{"compound": "sapphire (aluminium oxide)", "system": "Mg-for-Al substitution neighboring an O monovacancy", "method": "r²SCAN", "(+/0) donor level above the valence band [eV]": 3.05, "(0/−) acceptor level above the valence band [eV]": 3.92}
{"compound": "LaGeAsO6", "space_group": "P312, no. 149", "method": "r²SCAN", "shear modulus [GPa]": 71, "elastic modulus [GPa]": 187}
{"compound": "double perovskite Sr2HoRuO6", "method": "r²SCAN", "bulk-to-shear modulus ratio": 2.05, "longitudinal sound velocity [km/s]": 6.21, "shear sound velocity [km/s]": 3.38, "average sound velocity [km/s]": 3.77, "θ_Debye [K]": 470, "minimum lattice thermal conductivity [W/m·K]": 1.3}
{"compound": "K4H3F", "space_group": "Pm-3m", "method": "r²SCAN", "V_zz at the H nucleus [×10²¹ V/m²]": 0.00, "V_zz at the F nucleus [×10²¹ V/m²]": 0.00}
{"compound": "Ti4V3Mo4", "space_group": "C2/m, no. 12", "method": "r²SCAN", "elastic tensor component C44 [GPa]": 76.7, "elastic tensor component C55 [GPa]": 73.3, "elastic tensor component C66 [GPa]": 49.5, "elastic tensor component C15 [GPa]": 3.7, "elastic tensor component C25 [GPa]": -16.0, "elastic tensor component C35 [GPa]": -2.0}
{"compound": "Zr2WNi", "space_group": "P4/mmm", "method": "r²SCAN", "⟨V_Bader⟩(Zr) [Å3]": 14.4, "⟨V_Bader⟩(W) [Å3]": 22.9, "⟨V_Bader⟩(Ni) [Å3]": 18.6}
{"compound": "Hf4NiAs", "space_group": "I422, no. 97", "method": "r²SCAN", "unsigned quadrupole coupling constant (QCC) of Ni [MHz]": 4.56, "frequency of the uppermost Ni NQR line [MHz]": 2.28, "V_zz at the As nucleus [×10²¹ V/m²]": 9.37, "EFG asymmetry (As)": 0.00, "unsigned quadrupole coupling constant (QCC) of As [MHz]": 70.4, "frequency of the uppermost As NQR line [MHz]": 35.2}
{"compound": "Pb2SnCdTe4", "space_group": "R3m, no. 160", "system": "R3m order with 30% unlike pairs", "method": "N12-SX", "calculated electronic band gap [eV]": 0.5}
{"compound": "YAlN2", "space_group": "P3121, no. 152", "method": "a fit to the RPA's screening (on r²SCAN's bands)", "screening parameter [Å⁻¹]": 1.37}
{"compound": "Mn3B4", "space_group": "Immm, no. 71", "method": "r²SCAN + SOC", "MAE density [MJ/m³]": 0.27, "anisotropy energy E_ani [meV per magnetic atom]": 0.032, "μ₀H_K [T]": 0.47, "magnetic hardness parameter √(K/(μ₀M_s²))": 0.40, "theoretical maximum energy product [kJ/m³]": 361, "spin magnetization μ₀M [T]": 1.44}
{"compound": "Mo3Ge(100)/Ca4P2O(001) junction", "method": "r²SCAN+rVV10", "minimum atom–atom distance between film and substrate [Å]": 2.45, "interface dipole Δ [eV]": 1.53}
{"compound": "In2TeSe2", "space_group": "I41md", "method": "r²SCAN+rVV10 and r²SCAN", "remark": "signs depend on the cell's orientation", "piezoelectric stress coefficient e15 [C m⁻²]": -0.11, "piezoelectric stress coefficient e31 [C m⁻²]": -0.13, "piezoelectric stress coefficient e33 [C m⁻²]": 0.13}
{"compound": "Fe7C3", "space_group": "Pnma, no. 62", "system": "dilute limit of Sb doping", "method": "r²SCAN", "remark": "it replaces C", "enthalpy of solution at saturation [eV]": 3.24, "solute relaxation volume [Å³ per solute atom]": 22.8}
{"compound": "Na12Li3Nb4O16", "space_group": "I-43m, no. 217", "method": "r²SCAN", "mean atomic volume [Å³/atom]": 11}
{"compound": "LuBi2O4I", "space_group": "P4/mmm, no. 123", "system": "at 300 K", "method": "r²SCAN", "median group velocity v_g of the heat carriers in the direction of maximum thermal conductivity [km/s]": 1.7, "median lifetime of heat-carrying phonons along the direction of highest thermal conductivity [ps]": 8.7}
{"compound": "KTaS5", "space_group": "P21/c, no. 14", "system": "N-for-S substitution, site 4e at 0.11 0.73 0.74", "method": "r²SCAN with HSE06 band edges", "zero-phonon line (ZPL) for electron capture at q = 0 [eV]": 1.32, "E_rel (e⁻ capture at q = 0) [eV]": 0.44, "mean phonon energy ħω for electron capture at q = 0 [meV]": 52, "classical energy barrier to non-radiative electron capture by the defect in charge state 0 [eV]": 0.43, "luminescence band maximum for radiative capture of an electron by the defect with charge 0 [eV]": 0.88, "PL FWHM (300 K, electron capture, initial charge 0) [eV]": 0.41}
{"compound": "Na4HfTe4", "space_group": "I-42m", "method": "r²SCAN+rVV10 shifted to the HSE06 gap", "long-wavelength limit of the optical refractive index n_∞": 2.12, "ε_∞": 4.51, "n(589 nm)": 2.29, "long-wavelength birefringence": 0.016, "birefringence (λ = 589 nm)": 0.019, "reciprocal dispersive power": 8.0}
{"compound": "Li2CdZrF8", "space_group": "I-4, no. 82", "method": "HSE06", "calculated E_g (direct) [eV]": 8.28, "calculated band-gap energy (incl. SOC) [eV]": 8.26}
{"compound": "Tl2Hg3Se4", "space_group": "C2/c, no. 15", "method": "r²SCAN+rVV10", "EFG asymmetry (Tl)": 0.98}
{"compound": "Ca4GaAl", "space_group": "F-43m", "method": "r²SCAN", "μ_0M [T]": 0.062, "spin polarization of the density of states at the Fermi level [%]": -63}
{"compound": "D019 Fe3Ga", "system": "Co-for-Ga substitution, 1 in 6", "method": "GGA-PBEsol", "remark": "doubtful", "density of states within about 0.4 eV of the Fermi energy [states/eV per atom]": 1.054, "spin polarization near E_F [%]": 16.14, "net spin magnetisation per cell [Bohr magnetons]": 32.05, "maximum local spin moment [Bohr magnetons]": 2.014}
{"compound": "SrMnPtO6", "space_group": "P312, no. 149", "system": "at 300 K", "method": "r²SCAN", "50% thermal conductivity accumulation frequency [cm^-1]": 65, "90% thermal conductivity accumulation frequency [cm^-1]": 178}
{"compound": "ZrTaNbSi6", "space_group": "P2, no. 3", "method": "r²SCAN", "density of states within about 0.2 eV of the Fermi energy [states/eV per atom]": 0.210}
{"compound": "LaCoSi3", "space_group": "I4mm, no. 107", "method": "r²SCAN", "cell parameter a [Å]": 4.166, "c lattice constant [Å]": 9.637, "crystallographic density D_x [g/cm^3]": 5.602, "mean nearest-neighbor separation [Å]": 2.438, "average distance from Si to the nearest atom [Å]": 2.289}
{"compound": "Ba2Pb3O8", "space_group": "C2/m, no. 12", "method": "HSE06", "calculated electronic band gap [eV]": 2.5}
{"compound": "FrYZnPo3", "space_group": "Cmcm, no. 63", "method": "r²SCAN+rVV10", "⟨q_Bader⟩(Fr) [e]": 0.76, "⟨q_Bader⟩(Y) [e]": 1.81, "⟨q_Bader⟩(Zn) [e]": 0.42, "⟨q_Bader⟩(Po) [e]": -1.00}
{"compound": "Rb3SbF6", "space_group": "R3, no. 146", "system": "+2% biaxial strain in the (0001) plane, other dimensions held", "method": "PBEsol+D3(BJ)", "remark": "doubtful", "conduction-band effective mass [mₑ]": 2.01}
{"compound": "tetragonal germanium oxide", "system": "vanadium-for-Ge substitution, 1 in 8", "method": "r²SCAN+D3(BJ)", "net spin magnetisation per cell [Bohr magnetons]": 1, "maximum local spin moment [Bohr magnetons]": 0.870}
{"compound": "BaBiO2I", "space_group": "Cmcm, no. 63", "system": "at 600 K", "method": "r²SCAN", "median group velocity v_g of the heat carriers in the most thermally resistive direction [km/s]": 1.1, "median τ_ph (heat carriers, lowest-κ direction) [ps]": 12}
{"compound": "HfSSe", "space_group": "P3m1, no. 156", "system": "+2% biaxial strain in the (0001) plane, other dimensions held", "method": "rVV10", "remark": "without LO-TO splitting", "highest optical phonon frequency at Γ [cm^-1]": 295}
{"compound": "SrFeN3", "space_group": "Cmcm", "method": "r²SCAN", "mean atomic volume [Å³/atom]": 14}
{"compound": "ordered Sn0.5Ge0.5Te", "space_group": "Pnma, no. 62", "method": "r²SCAN + SOC", "remark": "The undoped crystal's own electrons and holes change the coefficient by 10 μV/K or more up to 10¹⁸ per cm³ at 300 K, up to 10¹⁹ at 600 K and up to 10²⁰ at 900 K, and the second set's often at heavier doping and lower temperature too. Those values, of which some even have their sign reversed, hang on the gap, and on giving electrons and holes the same relaxation time. r2SCAN usually makes a gap too narrow. HSE06 gives these bands a gap of 0.47 eV", "undoped conductivity σ along lattice vector b divided by scattering time τ at 300 K [×10¹⁸ per Ω m s]": 0.020, "undoped conductivity σ along lattice vector b divided by scattering time τ at 600 K [×10¹⁸ per Ω m s]": 0.66, "undoped conductivity σ along lattice vector b divided by scattering time τ at 900 K [×10¹⁸ per Ω m s]": 2.7}